Simulation summary

Q: What does r²SCAN give for Mg4P6ON12 (space group I-43m)?
A: The energy separation between the two highest valence bands is 0.00 eV.

Q: What does r²SCAN give for AlTaMn2 (space group Fm-3m)?
A: The heat of formation is -0.2 eV/atom.

Task: estimate the r²SCAN result for the 119Sn Mössbauer spectrum of AgCrSnSe2S2 (space group Imm2).
Answer: δ(Sn) relative to CaSnO3 or SnO2 1.45 mm/s, ΔEQ(Sn) 0.30 mm/s, zz component of the Sn electric-field-gradient tensor in its principal axis system -3.51 ×10²¹ V/m² and EFG asymmetry (Sn) 0.30

Q: What does HSE give for ordered Mg0.8Cd0.2Te (space group I-4)?
A: The computed lowest direct bandgap is 2.95 eV.

Experimentally, unstrained Pd (fcc, Fm-3m) has a resistivity of 10.8 μΩ cm (273 K).
Task: estimate the GGA-PBEsol result for palladium (Pd) (space group Fm-3m) (-1.6% uniaxial strain parallel to [111]).
Answer: room-temperature resistivity 8 uOhm cm

Task: estimate the HSE result for C15H16ClN3O4 (space group P-1).
Answer: computed lowest direct bandgap 3.59 eV and computed band gap including spin-orbit coupling 3.58 eV

Q: What does r2SCAN+rVV10 give for P6_3/mmc Ti3SiC2(0001) on top of Pnma Bi2S3(100)?
A: The shortest film–substrate distance is 2.36 Å.

Q: What does r2SCAN+rVV10 with HSE06 band edges give for P-3m1 CaZn2As2(10-11) on top of P-4m2 AlInP2(001) [zincblende (100)]?
A: The valence band step from AlInP2 to CaZn2As2 is 0.927 eV and the conduction band step from AlInP2 to CaZn2As2 is -0.0463 eV.